Computed values

| Compound | Space group | Method | Result |
|---|---|---|---|
| Cr3Cu2S4Te | P6/mmm | DFT (r2SCAN) | maximum atomic magnetic moment μ_max 2.96 μ_B; saturation magnetisation μ_0M_s 0.00 T; absolute spin polarisation at the Fermi level 0.00 %; lowest energy among non-FM spin configurations, referenced to FM -40 meV per magnetic atom |
| CCo6Mg2 | Fm-3m | DFT (r2SCAN) | maximum atomic magnetic moment μ_max 1.30 μ_B; saturation magnetisation μ_0M_s 0.82 T; absolute spin polarisation at the Fermi level 7 %; lowest energy among non-FM spin configurations, referenced to FM 5 meV per magnetic atom |
| CuNiO2 | C2/m | r²SCAN+U | maximum atomic magnetic moment μ_max 1.64 μ_B; saturation magnetisation μ_0M_s 0.00 T; lowest energy among non-FM spin configurations, referenced to FM -109.9 meV per magnetic atom |
| Ba2Ti2Si2O | I4/mmm | DFT (r2SCAN) | maximum atomic magnetic moment μ_max 0.25 μ_B; saturation magnetisation μ_0M_s 0.03 T; absolute spin polarisation at the Fermi level 38 %; lowest energy among non-FM spin configurations, referenced to FM 10 meV per magnetic atom |
| MnSbV | P4/nmm | r²SCAN+rVV10 | maximum atomic magnetic moment μ_max 3.89 μ_B; saturation magnetisation μ_0M_s 0.00 T; absolute spin polarisation at the Fermi level 0.00 %; lowest energy among non-FM spin configurations, referenced to FM -140 meV per magnetic atom |